(Ga₀.₈₇₅Y₀.₁₂₅)₂Se₃ (Cc), randomly substituted solid solution by r²SCAN (remark: The cell didn't keep the structure that is given, since its atoms moved up to 1.1 Å from their sites, so its values are those of a distorted form) -> average length of the gallium–selenium bonds in this structure 2.44 Å, average length of the yttrium–selenium bonds in this structure 2.75 Å